{"compound": "BaCdBi2", "space_group": "I4/mmm", "method": "r²SCAN+rVV10", "mean Bader charge (Ba) [e]": 1.25, "mean Bader charge (Cd) [e]": 0.19, "mean Bader charge (Bi) [e]": -0.72}
{"compound": "triclinic Na2Sb5O3(SCN)2F9", "space_group": "#2", "method": "r²SCAN+rVV10", "mean Bader charge (F) [e]": -0.78}
{"compound": "monoclinic Pd4AgS (palladium silver sulfide)", "space_group": "#15", "method": "r2SCAN", "mean Bader charge (Pd) [e]": 0.04, "mean Bader charge (Ag) [e]": 0.11, "mean Bader charge (S) [e]": -0.28}
{"compound": "rhombohedral YCu9In2 intermetallic", "space_group": "#166", "method": "r2SCAN", "mean Bader charge (Y) [e]": 1.74, "mean Bader charge (Cu) [e]": -0.26, "mean Bader charge (In) [e]": 0.30}
{"compound": "orthorhombic Ca2NiIrZn intermetallic", "space_group": "#44", "method": "r2SCAN", "mean Bader charge (Ca) [e]": 1.31, "mean Bader charge (Ni) [e]": -0.75, "mean Bader charge (Ir) [e]": -1.68, "mean Bader charge (Zn) [e]": -0.19}
{"compound": "monoclinic AgSbCl6", "space_group": "#12", "method": "r²SCAN+rVV10", "mean Bader charge (Ag) [e]": 0.69, "mean Bader charge (Sb) [e]": 2.31, "mean Bader charge (Cl) [e]": -0.50}
{"compound": "Mo2Al", "space_group": "P-3m1", "method": "r2SCAN", "mean Bader charge (Mo) [e]": -0.45, "mean Bader charge (Al) [e]": 0.90}
{"compound": "hexagonal Y4InSnN2 (yttrium indium tin nitride)", "space_group": "#187", "method": "r2SCAN", "mean Bader charge (Y) [e]": 1.65, "mean Bader charge (In) [e]": -1.27, "mean Bader charge (Sn) [e]": -1.23, "mean Bader charge (N) [e]": -2.06}
{"compound": "γ-molybdenum monocarbide", "space_group": "#187", "method": "r2SCAN", "mean Bader charge (Mo) [e]": 1.33, "mean Bader charge (C) [e]": -1.33}
{"compound": "monoclinic K2ScPaSe4 (potassium scandium protactinium selenide)", "space_group": "#10", "method": "r²SCAN+rVV10", "mean Bader charge (K) [e]": 0.78, "mean Bader charge (Sc) [e]": 1.74, "mean Bader charge (Pa) [e]": 1.94, "mean Bader charge (Se) [e]": -1.31}
{"compound": "Na8CeSi6O18", "space_group": "R-3m", "method": "r2SCAN", "mean Bader charge (Na) [e]": 0.89, "mean Bader charge (Ce) [e]": 2.49, "mean Bader charge (Si) [e]": 3.32, "mean Bader charge (O) [e]": -1.64}
{"compound": "monoclinic CaCuAs2O7", "space_group": "#14", "method": "r²SCAN+U", "mean Bader charge (Ca) [e]": 1.68, "mean Bader charge (Cu) [e]": 1.32, "mean Bader charge (As) [e]": 2.84, "mean Bader charge (O) [e]": -1.24}
{"compound": "monoclinic Tl3In2Br6 (thallium indium bromide)", "space_group": "#12", "method": "r²SCAN+rVV10", "mean Bader charge (Tl) [e]": 0.68, "mean Bader charge (In) [e]": 0.88, "mean Bader charge (Br) [e]": -0.64}
{"compound": "monoclinic Bi5Ga2O12 (bismuth gallium oxide)", "space_group": "#12", "method": "r2SCAN", "mean Bader charge (Bi) [e]": 2.14, "mean Bader charge (Ga) [e]": 1.99, "mean Bader charge (O) [e]": -1.22}
{"compound": "monoclinic BiCu(PO4)2", "space_group": "#11", "method": "r²SCAN+U", "mean Bader charge (Bi) [e]": 2.31, "mean Bader charge (Cu) [e]": 1.36, "mean Bader charge (P) [e]": 3.86, "mean Bader charge (O) [e]": -1.42}
{"compound": "C12H8F2OS", "space_group": "P-1", "method": "r²SCAN+rVV10", "mean Bader charge (C) [e]": -0.03, "mean Bader charge (H) [e]": 0.09, "mean Bader charge (O) [e]": -1.31, "mean Bader charge (S) [e]": 2.30, "mean Bader charge (F) [e]": -0.67}